Calculated properties

Within r2SCAN meta-GGA, orthorhombic CoHf2 (Pnma, no. 62) is found to have a DOS(E_F) (with SOC) of 0.73 per eV per atom and a cohesive energy with SOC of 5.79 eV atom⁻¹.
orthorhombic Sn2Pd2Mg5 (Cmce, no. 64) was studied in r2SCAN meta-GGA, where its DOS(E_F) (with SOC) equals 0.41 per eV per atom.
tetragonal SnZn2Ag5 (I4/mmm, no. 139) was studied in r2SCAN meta-GGA, where its DOS(E_F) (with SOC) equals 0.25 per eV per atom.
Ba4InSb4 (P42/nmc) was studied in r2SCAN+rVV10, where its DOS(E_F) (with SOC) equals 0.50 per eV per atom.
Within r2SCAN meta-GGA, tetragonal Y2Rh5Ge2Bi (P4/mbm, no. 127) is found to have a DOS(E_F) (with SOC) of 0.66 per eV per atom.
tetragonal ordered W0.5Mo0.5Pt2 (P4/mmm, no. 123) was studied in r2SCAN meta-GGA, where its DOS(E_F) (with SOC) equals 0.61 per eV per atom.
Within r2SCAN meta-GGA, tetragonal Sn2AgMg3 (P4/mmm, no. 123) is found to have a DOS(E_F) (with SOC) of 0.41 per eV per atom.
orthorhombic ordered ScHf0.25Zr0.75 (Pmn2_1, no. 31) was studied in r2SCAN meta-GGA, where its DOS(E_F) (with SOC) equals 1.20 per eV per atom and its cohesive energy with SOC equals 4.85 eV atom⁻¹.
orthorhombic PtRh5Zr6 (Immm, no. 71) was studied in r2SCAN meta-GGA, where its DOS(E_F) (with SOC) equals 0.81 per eV per atom and its cohesive energy with SOC equals 6.23 eV atom⁻¹.
tetragonal Al2AuCr (P4/mmm, no. 123) was studied in r2SCAN meta-GGA, where its DOS(E_F) (with SOC) equals 0.33 per eV per atom.
Within r2SCAN+rVV10, monoclinic InYCsTe3 (P2_1/m, no. 11) is found to have a DOS(E_F) (with SOC) of 0.34 per eV per atom.
Within r2SCAN meta-GGA, monoclinic Ir4VTa3 (P2/m, no. 10) is found to have a DOS(E_F) (with SOC) of 0.63 per eV per atom and a cohesive energy with SOC of 7.21 eV atom⁻¹.
monoclinic AlCuAu2 (Cm, no. 8) was studied in r2SCAN meta-GGA, where its DOS(E_F) (with SOC) equals 0.25 per eV per atom.
tetragonal InRhHf2 (P4/mmm, no. 123) was studied in r2SCAN meta-GGA, where its DOS(E_F) (with SOC) equals 0.69 per eV per atom.
cubic InPt4Dy (F-43m, no. 216) was studied in r2SCAN meta-GGA, where its DOS(E_F) (with SOC) equals 0.54 per eV per atom.
BiTiS2 (P2/c) was studied in r2SCAN meta-GGA, where its DOS(E_F) (with SOC) equals 0.55 per eV per atom.
Tl3Mn2SbSe6 (C2/m) was studied in r2SCAN+rVV10, where its DOS(E_F) (with SOC) equals 0.33 per eV per atom.
Within r2SCAN+rVV10, tetragonal TaBa4P4 (P4_2/nmc, no. 137) is found to have a DOS(E_F) (with SOC) of 0.27 per eV per atom.
Cu2HgSnTeSe3 (Cm) was studied in r2SCAN+rVV10, where its DOS(E_F) (with SOC) equals 0.008 per eV per atom.
orthorhombic SnNi4Y (Cmmm, no. 65) was studied in r2SCAN meta-GGA, where its DOS(E_F) (with SOC) equals 0.79 per eV per atom.
Within r2SCAN+U+rVV10, orthorhombic CuAgTl2Cl5 (Cmc2_1, no. 36) is found to have a DOS(E_F) (with SOC) of 0.54 per eV per atom.
YMg2Pt9 (P4/mmm) was studied in r2SCAN meta-GGA, where its DOS(E_F) (with SOC) equals 0.81 per eV per atom and its cohesive energy with SOC equals 5.21 eV atom⁻¹.
Within r2SCAN meta-GGA, orthorhombic UPtCsO6 (Imma, no. 74) is found to have a DOS(E_F) (with SOC) of 0.29 per eV per atom.
Within r2SCAN meta-GGA, hexagonal Ir5Fe (P-62m, no. 189) is found to have a DOS(E_F) (with SOC) of 0.95 per eV per atom and a cohesive energy with SOC of 6.11 eV atom⁻¹.